Calculated properties

formula  space group  system  method  remark  result
lithium uranium vanadium oxide (Li2U3V2O15)  I41/amd  -  r²SCAN shifted to the HSE06 gap+SOC  -  refractive index n (λ → ∞) 1.94; optical dielectric constant 3.77; refractive index n (λ = 589 nm) 2.00; optical birefringence (λ → ∞) 0.082; refractive-index anisotropy at 589 nm 0.093; Abbe number Vd 24
lead oxide (Pb3O4)  Pbam  -  r²SCAN+SOC  -  undoped Seebeck coefficient at 900 K -9 uV/K
K5AgO2S  P4/mmm  Vac_K, Wyckoff site 1a, x = 0, y = 0, z = 0  r²SCAN+rVV10 with HSE06 band edges  further charges may be stable  ZPL position for electron capture by a center of charge 0 1.90 eV; reorganization energy for electron capture by the q = 0 defect 0.63 eV; mean phonon energy of the q → q − 1 electron-capture transition with q = 0 59 meV; lower-bound estimate of the Huang–Rhys parameter S for electron trapping in charge state 0 10.7; classical activation energy for non-radiative electron capture by a centre of charge 0 0.64 eV; PL peak position for radiative electron capture by the 0 charge state 1.27 eV
Mg3Zr2TaN6  C2/m  -  DFT-r2SCAN  -  bulk modulus K 203 GPa
Cu-Co compound Cu3Co  Pmmm  -  DFT-HSE06  without LO-TO splitting  highest-frequency Γ mode without LO–TO splitting 242 cm^-1
AgAuZnGa  F-43m  -  DFT-r2SCAN  -  interband contribution to ε2 at 0.5 eV 41; interband contribution to ε2 at 0.75 eV 40; interband contribution to ε2 at 1 eV 27; interband contribution to ε2 at 1.25 eV 40; interband contribution to ε2 at 1.5 eV 35; interband contribution to ε2 at 2 eV 24
La-Au-Zn-Ga compound LaAu2ZnGa2  P-3m1  -  DFT-r2SCAN  -  Bader partial charge averaged over La sites 1.56 e; Bader partial charge averaged over Au sites -1.09 e; Bader partial charge averaged over Zn sites 0.43 e; Bader partial charge averaged over Ga sites 0.10 e
Ta-Nb-In compound TaNb2In  P4/mmm  -  DFT-r2SCAN  -  interband contribution to ε2 at 3 eV 17; interband contribution to ε2 at 5 eV 9.4
Zr-Nb-Mn compound ZrNbMn2  I4/mmm  -  DFT-r2SCAN  -  mean atomic volume 17.4 Å^3/atom
CaCuSbSe3  P21/m  -  r²SCAN shifted to the HSE06 gap  -  theoretical onset energy in excess of the band gap Eg 0.44 eV; E_onset (direct absorption, α = 10/μm) 2.41 eV; linear absorption coefficient (direct transitions, 589 nm) 5.0 per μm; maximum theoretical PV efficiency for a 0.5-micrometer-thick absorber (direct absorption only) 19.3 %
Cu10Sn3  P63/m  -  DFT-r2SCAN  -  mean atoms-in-molecules (AIM) basin volume for Cu 12.5 Å3; mean atoms-in-molecules (AIM) basin volume for Sn 18.3 Å3
melt-quenched amorphous InGaZnO (atomic ratio In:Ga:Zn:O = 14.3:14.3:14.3:57.1)  -  Ru_i, averaged over sites, EF = E_VBM, μ_Ru from hcp Ru  DFT-r2SCAN  the same calculation in HSE06 failed its lab check; a learned potential made the glass; only 3 of 6 sites gave a value  formation energy in charge state 0 3.81 eV
Ba6Sr8Ir  R-3  -  DFT-r2SCAN  -  distance between the nearest strontium and iridium atoms 2.95 Å; dNN(Sr–Sr) 4.15 Å; dNN(Ba–Ba) 4.35 Å
Pt-Cu compound PtCu3  Pm-3m  (110)-plane biaxial strain: +2%  DFT-r2SCAN  -  electronic density of states near the Fermi level (within about 0.2 eV) 0.413 states/eV per atom; elastic strain energy 8.753 meV atom⁻¹; average in-plane normal stress (+ tensile, − compressive) 5.611 GPa
scandium cobalt gallium silicide (Sc3CoGa3Si2)  P-62m  -  DFT-r2SCAN  -  absorption cross section per unit volume of a small sphere in water from 400 to 700 nm 9.4 μm²/μm³; absorption cross section per unit volume of a small sphere in water from 700 to 1350 nm 3.6 μm²/μm³
Mg3CoO4  Cmmm  -  r²SCAN+U  -  bulk modulus divided by modulus of rigidity 1.46; longitudinal sound velocity 8.75 km/s; shear-wave speed cs 5.23 km/s; mean sound velocity vm 5.79 km/s; Debye temperature θD 817 K; κph,min 2.4 W m-1 K-1
MgZn3Se2STe  Cm  -  PBEsol+D3  doubtful: it includes the strain energy of another functional's geometry  enthalpy of formation -0.72 eV/atom
lithium strontium lanthanum fluoride (LiSrLaF6)  P-6  -  DFT-HSE06  -  magnetic moment 0.00 μB/atom
La6Ge2AsS3  C2/m  -  r²SCAN+rVV10  -  second-order elastic constant C11 155 GPa; second-order elastic constant C12 27.6 GPa; second-order elastic constant C13 27.6 GPa; second-order elastic constant C22 127 GPa; second-order elastic constant C23 64.0 GPa; second-order elastic constant C33 121 GPa
Ca-Rh-Cu compound CaRhCu4  F-43m  -  DFT-r2SCAN  -  Rh 4d orbital occupancy per atom 8.8; occupied Rh 4d band centre relative to EF -1.55 eV; Cu 3d orbital occupancy per atom 9.8; occupied Cu 3d band centre relative to EF -2.99 eV
H4MnNBr3  P63  -  PET-OMat-S (machine-learned potential)  not the ground state  GH 5.77 GPa; Young's modulus E in the Hill approximation 14.43 GPa; C11 26.56 GPa; C12 12.18 GPa; C13 -3.95 GPa; C33 27.32 GPa
Co-Ir compound CoIr3  P4/mmm  -  DFT-r2SCAN  -  intensity reflection coefficient at 450 nm 73 %; intensity reflection coefficient at 550 nm 74 %; intensity reflection coefficient at 633 nm 75 %; intensity reflection coefficient at 650 nm 75 %
Cu2Ga2Se3S  C2  at 2 GPa  PET-OMat-S+D3(BJ) (machine-learned potential)  -  frequency of the lowest Γ-point optical mode (negative values denote imaginary frequencies) 49.82 cm^-1
gadolinium zirconium oxide (Gd4Zr3O12)  P-1  -  DFT-r2SCAN  -  slope of Eg versus pressure 2.0 meV/GPa; theoretical dE_g/d ln V -0.33 eV; theoretical volume deformation potential of the minimum direct band gap -0.49 eV; d ln μ/d ln V of the magnetic moment μ 0.02; bulk modulus of elasticity 165 GPa